Computed values

crystal; space group; case; method; remark; result
I4/mcm Zr₂Ni(211)/Fm3̄m KBr(100) interface; -; -; r2SCAN+rVV10 with HSE06 band edges; this method failed a lab check: a barrier's change between two metals on one substrate; "electron injection barrier 0.939 eV; hole injection barrier 4.58 eV"
a-LaO₁.₂₉N₀.₁₄ on AlGaAs₂; -; -; r2SCAN with hybrid band edges; "a learned potential made the glass; this method failed its lab check"; "electron injection barrier 1.019 eV; hole injection barrier 1.164 eV"
monoclinic CuMgO₆Se₂; C2/m; T = 600 K; DFT-r2SCAN; -; "κL along a 2.7 W/mK; LTC along the b-axis 6.1 W/mK; κ_lat (c axis) 3.9 W/mK"
HfIrCuIn; F-43m; -; DFT-r2SCAN; -; "reflectance (λ = 450 nm) 51 %; reflectance (λ = 550 nm) 36 %; reflectance (λ = 633 nm) 45 %; reflectance (λ = 650 nm) 46 %"